DFT results

- tetragonal MgGaBi2 (space group P4/mmm, no. 123): r2SCAN+rVV10 occupied Bi 6p band center relative to the Fermi level -2.88 eV
- monoclinic SrSn2Bi2 (space group P2_1/m, no. 11): r2SCAN+rVV10 occupied Bi 6p band center relative to the Fermi level -2.45 eV